Simulation summary

* LaCuSiS4 in No. 40: r2SCAN meta-GGA magnetic moment per formula unit 0.00 μB
* CsB4CN3 in No. 194: r2SCAN meta-GGA magnetic moment per formula unit 0.00 μB
* Ca7Sn16IrO32 in No. 1: r2SCAN meta-GGA (remark: the magnetic order is undecided) net moment 1.00 μB/formula unit
* NaFe2O3 in No. 164: r2SCAN meta-GGA total spin moment per formula unit 0.00 μB
* Al4Mo6O15 in No. 167: r2SCAN+U total magnetic moment per formula unit 0.00 μB
* SrThP2 in P63/mmc: r2SCAN meta-GGA magnetic moment per formula unit 0.00 μB
* Na2Ag2PuTe4 in No. 12: r2SCAN+rVV10 total magnetic moment 0.00 μB per formula unit
* ZrTi4InGaC3 in No. 160: r2SCAN meta-GGA net moment 0.00 μB/formula unit
* CsTlCuCl4 in No. 11: r2SCAN+U+rVV10 magnetic moment 0.00 μB per formula unit
* Bi2FeO5 in No. 4: r2SCAN+U+rVV10 magnetic moment per formula unit 0.00 μB
* Pt2Re2Se5Te3 in P3m1: r2SCAN+rVV10 (remark: another spin order may be lower) net moment 1.38 μB/formula unit
* A-type praseodymium(III) oxide: r2SCAN meta-GGA (remark: 4f moments left out) magnetic moment per formula unit 0.00 μB
* AuSbTe in No. 15: r2SCAN+D4 net moment 0.00 μB per formula unit
* OsSi4P4 in No. 1: r2SCAN meta-GGA total magnetic moment 0.00 μB/formula unit
* Ta3NiO8 in No. 8: DFT-LDA (remark: another spin order may be lower) total spin moment 1.77 μB per formula unit
* NbVO5 in No. 85: r2SCAN+rVV10 magnetic moment per formula unit 0.00 μB